We ran DFT-PBEsol on Pt2Mo in I4/mmm, #139 (on the lattice of TaPt2) and found that its density of states N(E) averaged over approximately E_F ± 0.2 eV is 0.816 states/eV per atom and its average band velocity magnitude at E_F is 2.161 10⁵ m/s. When a (001) film of ScNiAl2 (about 13 Å thick, with Zn for the outermost Al) is calculated with hybrid DFT (HSE06) (remark: doubtful: the average over energy may be far from the value at the Fermi level itself, and can even change the other way), the density of states N(E) averaged over approximately E_F ± 0.2 eV is 0.459 states/eV per atom. We ran DFT (r2SCAN) on a slab cut parallel to the (010) plane of MoTaSi (about 12 Å thick ({100} on the underlying tetragonal axes), with Ti for the outermost Ta) and found that its density of states N(E) averaged over approximately E_F ± 0.2 eV is 0.591 states/eV per atom, its spin polarization near E_F is 7.66 % and its largest single-site spin moment (m_max) is 0.795 μ_B. We ran DFT (LDA) on TiZr3As4 in P3m1, #156 (at 7.5 GPa) and found that its density of states N(E) averaged over approximately E_F ± 0.2 eV is 0.330 states/eV per atom. We ran DFT (LDA) on AuMgSb in P6_3mc, #186 and found that its density of states N(E) averaged over approximately E_F ± 0.2 eV is 0.230 states/eV per atom. When In4NAs3 in Amm2, #38 (-2.25% biaxial strain in the (001) plane, other dimensions held) is calculated with DFT (LDA), the density of states N(E) averaged over approximately E_F ± 0.2 eV is 0.160 states/eV per atom. We ran r2SCAN+D3(BJ)-ATM on Ta5Rh in Cmmm (+3% uniaxial strain along [100], other dimensions held) (remark: doubtful: the average over energy may be far from the value at the Fermi level itself, and can even change the other way) and found that its density of states N(E) averaged over approximately E_F ± 0.2 eV is 0.707 states/eV per atom. When Sc3SiS2 in Immm, #71 is calculated with DFT (LDA), the density of states N(E) averaged over approximately E_F ± 0.2 eV is 0.320 states/eV per atom. When YScSe in P4/nmm (-0.8% biaxial strain in the (001) plane) is calculated with OFR2, the density of states N(E) averaged over approximately E_F ± 0.2 eV is 0.797 states/eV per atom. When In3Cu4Mn in P3m1, #156 (on the lattice of AgCu4In3) is calculated with DFT-PBEsol, the density of states N(E) averaged over approximately E_F ± 0.2 eV is 0.417 states/eV per atom, the spin polarization near E_F is -17.45 % and the largest single-site spin moment (m_max) is 3.551 μ_B. When AlEuSr2 in P4mm, #99 is calculated with DFT-PBEsol, the density of states N(E) averaged over approximately E_F ± 0.2 eV is 1.169 states/eV per atom, the average band velocity magnitude at E_F is 1.971 10⁵ m/s, the spin polarization near E_F is 38.00 %, the G_Hill is 13.83 GPa, the VRH Young's modulus is 33.30 GPa and the elastic constant C11 is 37.36 GPa. We ran DFT (r2SCAN) on the (100) surface of Mg3PdCu in Cmcm (8.9 Å film) and found that its density of states N(E) averaged over approximately E_F ± 0.2 eV is 0.389 states/eV per atom. When ZnY2Mg in Fm-3m, #225 is calculated with WC, the density of states N(E) averaged over approximately E_F ± 0.2 eV is 1.098 states/eV per atom and the average band velocity magnitude at E_F is 2.498 10⁵ m/s. We ran DFT-PBEsol on Sc4PAs3 in Cmmm, #65 (+1.5% uniaxial strain along [010]) and found that its density of states N(E) averaged over approximately E_F ± 0.2 eV is 0.137 states/eV per atom, its strain energy per atom is 2.735 meV per atom and its uniaxial tensile stress (negative in compression) is 2.909 GPa. We ran r2SCAN+SOC on SrAu4Sb4 in I4/m (on the lattice of SrAu4Bi4) and found that its density of states N(E) averaged over approximately E_F ± 0.2 eV is 0.409 states/eV per atom. We ran DFT (r2SCAN) on ZrHfCN in Pmma, #51 and found that its density of states N(E) averaged over approximately E_F ± 0.2 eV is 0.389 states/eV per atom.